Simulation summary

trigonal AgScTe$_2$ (P$\bar{3}$m1) / r²SCAN+rVV10 (remark: without LO-TO splitting) / highest optical phonon frequency at Γ: 233 1/cm
tetragonal Na$_2$BaCeF$_8$ (I$\bar{4}$m2) / r²SCAN / V$_{zz}$(Ba): -5.99 ×10²¹ V/m² / asymmetry parameter η of the Ba EFG tensor: 0.00 / magnitude of the Ba quadrupole coupling constant: 34.2 MHz / highest pure quadrupole resonance frequency of barium: 17.1 MHz / V$_{zz}$(Ce): 1.87 ×10²¹ V/m² / asymmetry parameter η of the Ce EFG tensor: 0.00